DFT results

Formula; Space group; Theory; Result
rhombohedral Al4NPAs2; R3m; r2SCAN; unit cell volume (hexagonal axes, Z = 3) 454.7 Å³
InGaSe2; P63mc; LDA; unit cell volume (8 atoms) 204.6 Å³
TiCoPtAl; Pmma; PBEsol; "unit cell volume (Z = 2) 108.5 Å³; volume per atom 13.56 Å³"
RbMnCl4; R-3; r2SCAN+U; unit cell volume (hexagonal axes, Z = 9) 1523 Å³